DFT results

Calculations on rocksalt SrTe(100) (Fm-3m, no. 225) with r2SCAN+rVV10 yield a surface ionization energy of 4.73 eV. Calculations on Pt(NH3)2Cl2 (P-1) with r2SCAN+rVV10 yield a stiffness coefficient c11 of 54.6 GPa, a stiffness coefficient c12 of 10.2 GPa, a stiffness coefficient c13 of 7.5 GPa, a stiffness coefficient c22 of 39.0 GPa, a stiffness coefficient c23 of 9.2 GPa and a stiffness coefficient c33 of 38.0 GPa. With r²SCAN, we obtain for the Mössbauer signal from 99Ru nuclei in PtRuZr6 (I4/mmm, no. 139) an isomeric shift of ruthenium referred to Ru metal of 0.02 mm/s, a quadrupolar coupling constant at the Ru nucleus of -0.56 mm/s, a V_zz(Ru) of -7.20 ×10²¹ V/m² and an asymmetry parameter η of the Ru EFG tensor of 0.00. With r²SCAN, we obtain for InThH (Cmcm, no. 63) a V_zz(Th) of 1.54 ×10²¹ V/m², an asymmetry parameter η of the Th EFG tensor of 0.62, a Th NQCC (absolute value) of 116 MHz, a maximum thorium nuclear quadrupole resonance (NQR) frequency of 32.7 MHz, a V_zz(In) of -3.85 ×10²¹ V/m² and an asymmetry parameter η of the In EFG tensor of 0.25. With HSE06, we obtain for InHoO3 (P6_3cm, no. 185) (remark: 4f levels left out) a computed E_gap of 3.50 eV. With r²SCAN, we obtain for AlPtRhHf (I-4m2, no. 119) a formation energy of -1.08 eV per atom. Calculations on Cr3FeB2 (Fmm2) with r²SCAN yield a shear modulus of elasticity of 190 GPa, a modulus of elasticity in tension of 455 GPa, a Poisson ratio of 0.20, a crystal density of 7.04 g/cm³, a bulk modulus B of 248 GPa and a universal anisotropy index A^U of 0.13. Calculations on Ca2Zn3 (Cmcm) with r²SCAN yield an absorptive part of the interband relative permittivity at 3 eV of 3.5 and an absorptive part of the interband relative permittivity at 5 eV of 4.4. Calculations on C18H6Mg3O12 (R-3, no. 148) with r2SCAN+rVV10 yield an atomic volume of 9.5 A^3/atom. Calculations on CoMn2 (Pnma, no. 62) with r²SCAN yield a DOS at E_F of 0.70 per eV per atom. With r2SCAN+rVV10, we obtain for Bi8Ga15OsP8 (C2, no. 5) an atomic volume of 24.9 A^3/atom. Calculations on V2ZrTe6 (C2/m, no. 12) with r2SCAN+rVV10 yield a mean Zr Bader volume of 14.6 Å³, a mean V Bader volume of 11.8 Å³ and a mean Te Bader volume of 34.9 Å³. With vdW-DF3-opt2, we obtain for In4Al2P5As (P3m1) (-1.6% biaxial strain in the (0001) plane) a computed min. direct gap of 0.621 eV. Calculations on GaS2 (P-1, no. 2) with HSE06 yield a computed minimum direct energy gap of 2.19 eV. With r²SCAN, we obtain for Ni4AuS8 (F-43m) an average Bader charge of Ni of 0.74 e, an average Bader charge of Au of 0.26 e and an average Bader charge of S of -0.40 e. Calculations on BiAuAg (F-43m, no. 216) with r²SCAN yield a bare conduction-electron plasma energy E_p of 5.84 eV, a lowest volume plasmon energy E_p of 1.65 eV, a width of the transparency window above the plasmon of 0.00 eV, a solar absorptance of an opaque sample of 40 %, a visible light transmission (VLT) through a 10 nm film of 20 % and an average interband ε₂ between 800 and 2500 nm of 19.